DFT results

DFT (r2SCAN) gives ZnAl₂(SeO₃)₄ [#7] a unit cell volume of 494.0 Å³ and a number of formula units Z of 2.

PBEsol+D3 gives cubic BaF₂ [#225] a unit cell volume of 230.7 Å³, a number of formula units Z of 4 and a volume per atom of 19.22 Å³.

r2SCAN+rVV10 gives NaSrPbLaTi₄O₁₂ [#111] a unit cell volume of 234.5 Å³, a number of formula units Z of 1 and a volume per atom of 11.73 Å³.

CHGNet 0.3.0+D3(BJ) (machine-learned potential) gives CsKIn2F6 [R3] a unit cell volume (hexagonal axes) of 595.3 Å³ and a number of atoms in the cell of 30.

rVV10 predicts that Au9InSb2 [P-3m1] has a unit cell volume (Z = 1) of 245.6 Å³.

DFT (r2SCAN) gives Ag₂HgSiSeS₃ [#8] a unit cell volume of 370.1 Å³ and a number of atoms in the cell of 16.

DFT (r2SCAN) predicts that Zn₃Al [#187] has a unit cell volume of 59.80 Å³, a number of atoms in the cell of 4 and a volume per atom of 14.95 Å³.

PBE+D4 gives As₂Te₂O [#160] a unit cell volume (hexagonal axes) of 319.0 Å³ and a number of atoms in the cell of 15.

PET-OMat-S (machine-learned potential) gives tetragonal rutile VO₂ (remark: doubtful: it relaxed to a cell whose proportions differ from the given one's by over 8%) a unit cell volume of 61.82 Å³ and a number of atoms in the cell of 6.

DFT-LDA gives SnGeC₄ [#156] a unit cell volume (12 atoms) of 126.5 Å³.

MACE-MPA-0 (machine-learned potential) gives TaNbRh₆ [#123] a unit cell volume (8 atoms) of 119.3 Å³.

MACE-MPA-0 (machine-learned potential) gives ZrTi₃Mo₄Si₈ [#5] (remark: doubtful: it relaxed to a cell whose proportions differ from the given one's by over 8%) a unit cell volume of 503.3 Å³, a number of formula units Z of 2 and a volume per atom of 15.73 Å³.

rev-vdW-DF2 predicts that AlNBr₄ [#12] has a unit cell volume of 678.7 Å³ and a number of formula units Z of 4.

HISS gives CsLiPdO2 [C2/m] a unit cell volume (20 atoms) of 365.5 Å³.

r2SCAN+rVV10 predicts that K₂AgI₃ [#62] has a unit cell volume of 908.6 Å³ and a number of formula units Z of 4.

CHGNet 0.3.0 (machine-learned potential) predicts that Ca₂FeAgO₆ [#148] has a unit cell volume (hexagonal axes, 30 atoms) of 359.6 Å³.

DFT (r2SCAN) predicts that Pb₄HgSTe₄ [#166] has a unit cell volume (hexagonal axes) of 952.8 Å³ and a number of atoms in the cell of 30.

r2SCAN+U gives bartelkeite (PbFeGe₃O₇(OH)₂·H₂O) a unit cell volume of 403.2 Å³ and a number of atoms in the cell of 38.

DFT (PBEsol) gives HfTiN₂ [#123] a unit cell volume of 41.78 Å³, a number of formula units Z of 1 and a volume per atom of 10.45 Å³.

DFT-LDA predicts that LiAsF₆ [#225] has a unit cell volume (32 atoms) of 400.7 Å³.

r2SCAN+U gives Ti₂₁W₂O₄₈ [#10] a unit cell volume of 759.7 Å³ and a number of formula units Z of 1.

PET-OMat-S (machine-learned potential) predicts that YHfGe [#129] has a unit cell volume (Z = 2) of 136.5 Å³.

PET-OMAD-S (machine-learned potential) predicts that In2SbN [P-4m2] has a unit cell volume of 94.47 Å³ and a number of formula units Z of 1.

r2SCAN+rVV10 gives TeSe₂ [#164] a unit cell volume of 82.29 Å³ and a number of formula units Z of 1.